Calculated properties

HSE predicts that a thin film exposing the (001) face of Rh3Ni4 (approximately 12 Å thick, {100} in cubic notation, with cobalt replacing the outermost rhodium) has a calculated bandgap energy of 0.0 eV. r2SCAN + SOC predicts that monoclinic C18H17BrN2O2 [P2_1, no. 4] has a r2SCAN-calculated gap including spin-orbit effects of 3.32 eV. r²SCAN predicts that CaCF [C2/m] has a ratio of bulk modulus to shear modulus of 3.30, a longitudinal sound velocity vL of 5.97 km/s, a shear wave velocity of 2.77 km/s, an average speed of sound of 3.12 km/s, a Debye temperature of 379 K and a minimum lattice thermal conductivity κ_min of 1.1 W m⁻¹ K⁻¹. r2SCAN+rVV10 with HSE06 band edges gives cesium on the mercury site in orthorhombic CsLiHgS2 [Cmme, no. 67] (under the most favorable growth conditions for the defect) an energy of formation for net charge +1 with the electron chemical potential at the VBM of 2.12 eV, an energy of formation for net charge 0 with the electron chemical potential at the VBM of 2.31 eV and an energy of formation for net charge -1 with the electron chemical potential at the VBM of 4.30 eV.